Simulation summary

| Crystal | Symmetry | Case | Functional | Remark | Result | measured |
|---|---|---|---|---|---|---|
| CsSbF6 | R-3 | Mo on Sb's site | r2SCAN with HSE06 band edges | - | zero phonon line (hole capture at charge 0) 4.18 eV; relaxation energy (hole capture at charge 0) 1.14 eV; mean phonon energy (hole capture at charge 0) 65 meV; classical barrier to nonradiative capture (hole capture at charge 0) 2.03 eV; emission peak if radiative (hole capture at charge 0) 3.04 eV; emission width at 300 K (hole capture at charge 0) 0.69 eV | - |
| rhombohedral InCrF$_6$ | R$\bar{3}$ | - | r2SCAN+U | without LO-TO splitting | highest zone-center phonon 621 cm-1 | - |
| 3R-LaCuO$_2$ | - | - | r2SCAN | - | bulk modulus 108 GPa | bulk modulus 154 GPa (delafossite, rhombohedral, powder, high-pressure XRD) |
| AuGeAs | C2 | - | r2SCAN | - | bulk modulus 76 GPa | - |